We ran r²SCAN+rVV10 on monoclinic Ag2 Cd1 S2 Se2 Si1 [C2, monoclinic] and found that its magnetic moment is 0.00 μB/formula unit.